Computed values

| formula | symmetry | case | theory | result |
|---|---|---|---|---|
| CsGdSiS4 | P212121 | at 600 K | r2SCAN+rVV10 | median speed of heat-carrying phonons along the highest-κ direction 1.2 km s⁻¹; κ-weighted median phonon lifetime for transport along the most conductive direction 3.8 ps |
| MnCrSb₂O₈ | #65 | at 600 K | r2SCAN+U | median group speed of heat-carrying modes in the direction of poorest heat conduction 2.7 km s⁻¹; median phonon lifetime (heat-carrying modes, minimum-κ direction) 5.9 ps |
| GaGeAsS | #156 | at 300 K | r2SCAN+rVV10 | median group speed of heat-carrying modes in the direction of poorest heat conduction 1.1 km s⁻¹; median phonon lifetime (heat-carrying modes, minimum-κ direction) 97 ps |
| hafnium triselenide | #11 | at 600 K | r2SCAN+rVV10 | median speed of heat-carrying phonons along the highest-κ direction 1.9 km s⁻¹; κ-weighted median phonon lifetime for transport along the most conductive direction 7.7 ps |
| MgAl₂Se₂S₂ | #166 | at 600 K | r2SCAN+rVV10 | median group speed of heat-carrying modes in the direction of poorest heat conduction 1.7 km s⁻¹; median phonon lifetime (heat-carrying modes, minimum-κ direction) 33 ps |
| Sr6Fe(CN2)2N3 | P21212 | at 300 K | r2SCAN | median speed of heat-carrying phonons along the highest-κ direction 1.8 km s⁻¹; κ-weighted median phonon lifetime for transport along the most conductive direction 2.9 ps |
| tin(IV) fluoride | #139 | at 300 K | r2SCAN+rVV10 | median group speed of heat-carrying modes in the direction of poorest heat conduction 1.6 km s⁻¹; median phonon lifetime (heat-carrying modes, minimum-κ direction) 2.8 ps |
| SrTiO3 | P21/m | at 600 K | r2SCAN | median group speed of heat-carrying modes in the direction of poorest heat conduction 2.4 km s⁻¹; median phonon lifetime (heat-carrying modes, minimum-κ direction) 6.2 ps |
| α-SrGe(PO₄)₂ | - | at 300 K | r2SCAN | median group speed of heat-carrying modes in the direction of poorest heat conduction 2.2 km s⁻¹; median phonon lifetime (heat-carrying modes, minimum-κ direction) 8.2 ps |
| strontium monofluorophosphate | #14 | at 600 K | r2SCAN | median heat-carrier speed 2.4 km s⁻¹ |
| MnVF₄ | #65 | at 300 K | r2SCAN+U | median speed of heat-carrying phonons along the highest-κ direction 2.7 km s⁻¹; κ-weighted median phonon lifetime for transport along the most conductive direction 4.8 ps |
| CsYCdTe₃ | #63 | at 300 K | r2SCAN+rVV10 | median speed of heat-carrying phonons along the highest-κ direction 1.1 km s⁻¹; κ-weighted median phonon lifetime for transport along the most conductive direction 11 ps |
| BaVO₃Cl | #62 | at 300 K | r2SCAN | median speed of heat-carrying phonons along the highest-κ direction 3.4 km s⁻¹; κ-weighted median phonon lifetime for transport along the most conductive direction 0.92 ps |
| SrCo4O8 | C2/m | at 600 K | r2SCAN+U | median speed of heat-carrying phonons along the highest-κ direction 3.5 km s⁻¹; κ-weighted median phonon lifetime for transport along the most conductive direction 2.4 ps |
| As2Te3O11 | P-1 | at 300 K | r2SCAN+rVV10 | median group speed of heat-carrying modes in the direction of poorest heat conduction 1.2 km s⁻¹; median phonon lifetime (heat-carrying modes, minimum-κ direction) 19 ps |
| KPd₂O₃ | #166 | at 600 K | r2SCAN | median group speed of heat-carrying modes in the direction of poorest heat conduction 1.9 km s⁻¹; median phonon lifetime (heat-carrying modes, minimum-κ direction) 7.6 ps |
| ScInS₃ | #11 | at 300 K | r2SCAN+rVV10 | median speed of heat-carrying phonons along the highest-κ direction 1.8 km s⁻¹; κ-weighted median phonon lifetime for transport along the most conductive direction 5.4 ps |
| TmPS | #62 | at 600 K | r2SCAN | median group speed of heat-carrying modes in the direction of poorest heat conduction 1.8 km s⁻¹; median phonon lifetime (heat-carrying modes, minimum-κ direction) 9.4 ps |
| holmium oxysulfate | #15 | at 600 K | r2SCAN | median group speed of heat-carrying modes in the direction of poorest heat conduction 1.6 km s⁻¹; median phonon lifetime (heat-carrying modes, minimum-κ direction) 3.0 ps |
| Cs₂Ni₃S₄ | #69 | at 300 K | r2SCAN | median group speed of heat-carrying modes in the direction of poorest heat conduction 0.75 km s⁻¹; median phonon lifetime (heat-carrying modes, minimum-κ direction) 8.4 ps |
| BiMgIrO₆ | #163 | at 600 K | r2SCAN | median group speed of heat-carrying modes in the direction of poorest heat conduction 1.3 km s⁻¹; median phonon lifetime (heat-carrying modes, minimum-κ direction) 4.6 ps |
| Mg3InGaO6 | R3m | at 600 K | r2SCAN | median group speed of heat-carrying modes in the direction of poorest heat conduction 2.6 km s⁻¹; median phonon lifetime (heat-carrying modes, minimum-κ direction) 19 ps |
| IrS2 | Pnma | at 300 K | r2SCAN | median speed of heat-carrying phonons along the highest-κ direction 2.2 km s⁻¹; κ-weighted median phonon lifetime for transport along the most conductive direction 34 ps |
| Sr₃AlP₃ | #62 | at 300 K | r2SCAN+rVV10 | median speed of heat-carrying phonons along the highest-κ direction 1.6 km s⁻¹; κ-weighted median phonon lifetime for transport along the most conductive direction 7.5 ps |
| RbFeS₂ | #15 | at 600 K | r2SCAN+rVV10 | median group speed of heat-carrying modes in the direction of poorest heat conduction 1.4 km s⁻¹; median phonon lifetime (heat-carrying modes, minimum-κ direction) 3.2 ps |
| Nb₂NiSe₂S₄ | #12 | at 300 K | r2SCAN+rVV10 | median speed of heat-carrying phonons along the highest-κ direction 2.9 km s⁻¹; κ-weighted median phonon lifetime for transport along the most conductive direction 21 ps |
| FeIrBr6 | P-31c | at 600 K | r2SCAN+U+rVV10 | median group speed of heat-carrying modes in the direction of poorest heat conduction 1.0 km s⁻¹; median phonon lifetime (heat-carrying modes, minimum-κ direction) 13 ps |
| magnesium metaborate | #15 | at 600 K | r2SCAN | median group speed of heat-carrying modes in the direction of poorest heat conduction 3.4 km s⁻¹; median phonon lifetime (heat-carrying modes, minimum-κ direction) 2.4 ps |
| Rb₂In₂As₂O | #12 | at 300 K | r2SCAN+rVV10 | median speed of heat-carrying phonons along the highest-κ direction 1.5 km s⁻¹; κ-weighted median phonon lifetime for transport along the most conductive direction 14 ps |
| LiAlP₂S₆ | #15 | at 300 K | r2SCAN+rVV10 | median group speed of heat-carrying modes in the direction of poorest heat conduction 1.9 km s⁻¹; median phonon lifetime (heat-carrying modes, minimum-κ direction) 24 ps |
| Bi₂TeSe₂ | #160 | at 300 K | r2SCAN+rVV10 | median speed of heat-carrying phonons along the highest-κ direction 1.1 km s⁻¹; κ-weighted median phonon lifetime for transport along the most conductive direction 21 ps |
| CaNbSbO₆ | #163 | at 300 K | r2SCAN | median speed of heat-carrying phonons along the highest-κ direction 2.6 km s⁻¹; κ-weighted median phonon lifetime for transport along the most conductive direction 8.7 ps |